Calculated properties

r2SCAN run on tetragonal Ba₂Au₃Zn₄Ge (space group P4̄m2, No. 115) finished: d_NN(Au–Zn) = 2.65 Å, d_NN(Zn–Ge) = 2.66 Å, d_NN(Ba–Au) = 3.46 Å
PBEsol run on C15 EuRh₂ finished: Drude plasma energy ħω_p in the majority-spin channel = 2.3 eV, majority-spin DOS at E_F = 1.64 per eV per atom, e–ph coupling parameter λ_maj of majority-spin electrons = 0.43, electron–phonon transport coupling constant λ_tr for majority-spin carriers = 0.53, ħω_p (minority spin) = 3.3 eV, density of states at the Fermi energy in the minority spin channel = 0.24 per eV per atom
r2SCAN run on Nb₄N₅/diamond (111) metal-semiconductor junction finished: interfacial energy σ = 4.24 J/m2
r2SCAN run on AgAuZn5 (space group Imma) finished: electronic density of states N(E_F) with SO coupling = 0.23 per eV per atom
HSE06 run on hexagonal Zr₆RhBi₂ (space group P6̄2m, No. 189), Bi-site Ag, site fraction 1/6 finished: ΔE_sub = 1.93 eV
r²SCAN+U run on monoclinic BaMn₂Fe₄O₁₁ (space group Cc, No. 9) finished: density = 5.47 g/cm^3, E_hull (compound itself excluded from the hull) = -15 meV per atom
r²SCAN+rVV10 run on monoclinic KTl₅Br₆ (space group C2/m, No. 12) finished: cell volume per atom = 35.8 Å^3/atom
r²SCAN+rVV10 run on monoclinic Li₂NpSn₃Se₆ (space group C2/m, No. 12) finished: d_NN(Li–Se) = 2.81 Å, d_NN(Np–Se) = 2.81 Å, d_NN(Sn–Se) = 2.90 Å